With DFT-r2SCAN, we obtain for SrGa2Si2O8 [P21/c] an average on-site harmonic force constant for strontium of 93 N/m, an average on-site harmonic force constant for gallium of 403 N/m, an average on-site harmonic force constant for silicon of 751 N/m and an average on-site harmonic force constant for oxygen of 323 N/m.